Computed values

* NiCd4 (I4/mmm): PBE cell volume V 227.7 Å³, number of formula units Z 2
* LiAuCuGa intermetallic (F-43m, cubic): PBEsol cell volume V 220.4 Å³, number of atoms in the cell 16